DFT results

Task: estimate the r²SCAN result for Be2Ge2P3As (C2).
Answer: conventional cell volume 288.3 Å³, number of formula units Z 2 and volume per atom 18.02 Å³

Q: What does r²SCAN give for MgHf2C (R3m)?
A: The conventional cell volume (hexagonal axes) is 218.8 Å³, the number of atoms in the cell is 12 and the volume per atom is 18.23 Å³.

Task: estimate the r²SCAN result for CoNiCd2 (P4/mmm).
Answer: conventional cell volume 58.04 Å³ and number of formula units Z 1

Q: What does r²SCAN give for Hf2AuBe2 (P4/mbm)?
A: The conventional cell volume is 150.5 Å³, the number of formula units Z is 2 and the volume per atom is 15.05 Å³.

Q: What does PBEsol give for Ru2IrAg (Pmmm)?
A: The conventional cell volume (Z = 1) is 57.23 Å³.

Task: estimate the LAK result for Ba2InSbSe5 (Cmc21).
Answer: conventional cell volume (Z = 4) 1157 Å³ and volume per atom 32.13 Å³

Q: What does PET-OMat-S (machine-learned potential) give for NiAs (Cmc21) (remark: doubtful)?
A: The conventional cell volume is 344.9 Å³ and the number of formula units Z is 12.

Q: What does EAM (force field) give for Zr2Ta (P3m1)?
A: The conventional cell volume is 254.0 Å³ and the number of atoms in the cell is 12.